{"compound": "K2ThCl6", "space_group": "I4/mmm", "method": "r2SCAN+rVV10", "conventional cell volume (36 atoms) [Å³]": 1188}
{"compound": "YPS4", "space_group": "P-1", "method": "rev-vdW-DF2", "cell volume [Å³]": 280.8, "number of formula units Z": 2}
{"compound": "C15H7N5Se", "space_group": "P21", "method": "r2SCAN+D4", "unit cell volume (56 atoms) [Å³]": 593.6}
{"compound": "CaTiO3", "space_group": "R-3", "method": "PET-OMAD-S (machine-learned potential)", "volume of the unit cell (hexagonal axes, Z = 6) [Å³]": 357.5, "volume per atom [Å³]": 11.92}
{"compound": "Pb2Br2ICl", "space_group": "Pm", "method": "rVV10", "conventional cell volume (6 atoms) [Å³]": 219.3, "volume per atom [Å³]": 36.55}
{"compound": "3C-SiC", "space_group": "F-43m", "method": "LDA", "unit cell volume (Z = 4) [Å³]": 81.62}
{"compound": "HfZr3O8", "space_group": "P-4m2", "method": "revPBE", "cell volume V [Å³]": 140.7, "number of atoms in the cell": 12, "volume per atom [Å³]": 11.72}
{"compound": "CdMoF6", "space_group": "R-3", "method": "SevenNet-0 (machine-learned potential)", "unit cell volume (hexagonal axes, 24 atoms) [Å³]": 403.1}
{"compound": "Ba3Pd2ThO9", "space_group": "P-3m1", "method": "r²SCAN", "unit cell volume (15 atoms) [Å³]": 220.7}
{"compound": "HfMo2O8", "space_group": "C2/m", "method": "PET-MAD-S 1.6+D3(BJ) (machine-learned potential)", "unit cell volume (22 atoms) [Å³]": 320.5, "volume per atom [Å³]": 14.57}
{"compound": "Zr3WO8", "space_group": "P-4m2", "method": "PBEsol", "cell volume V (Z = 1) [Å³]": 127.7}
{"compound": "Ga3Te4", "space_group": "Fd-3m", "method": "PET-MAD-S 1.6 (machine-learned potential)", "volume of the conventional unit cell [Å³]": 1624, "number of formula units Z": 8, "volume per atom [Å³]": 29.01}